First-principles data

Formula, Space group, Method, Result
Zn4SSe2Te, "I-42m, no. 121", PBEsol, unit cell volume 365.1 Å³; number of formula units Z 2; volume per atom 22.82 Å³
Nb3CAs, Cmcm, r2SCAN, cell volume (Z = 4) 297.0 Å³
ScIn3AlN5, R3m, r2SCAN, "volume of the conventional unit cell (hexagonal axes, 30 atoms) 429.8 Å³; volume per atom 14.33 Å³"
Zr2PdLi3Al2, P3m1, r2SCAN+rVV10, unit cell volume (8 atoms) 133.8 Å³
gallium(II) oxide, "Imm2, no. 44", MACE-MPA-0 (machine-learned potential), unit cell volume (8 atoms) 127.0 Å³; volume per atom 15.88 Å³
Mg5Ag, "R32, no. 155", LAK, "volume of the unit cell (hexagonal axes, Z = 3) 377.9 Å³"
FeRu5Al4, P4/mmm, r2SCAN, unit cell volume 131.9 Å³; number of formula units Z 1
Cs3CoFeO5, "R3m, no. 160", r2SCAN+rVV10, unit cell volume (hexagonal axes) 605.7 Å³; number of formula units Z 3